DFT results

[DFT (PBEsol)] PrTlTe2 (space group No. 166): volume of the conventional unit cell (hexagonal axes) = 416.4 Å³, number of formula units Z = 3
[PET-OMAD-S (machine-learned potential)] bcc tantalum metal: volume of the conventional unit cell = 35.33 Å³, number of atoms in the cell = 2
[PET-MAD-S 1.6 (machine-learned potential)] AlN (aluminum nitride) (space group No. 187): volume of the conventional unit cell = 17.23 Å³, number of formula units Z = 1
[DFT (PBEsol)] ordered Ga0.5Al0.5Sb (space group No. 6): volume of the conventional unit cell = 347.3 Å³, number of atoms in the cell = 12, volume per atom = 28.94 Å³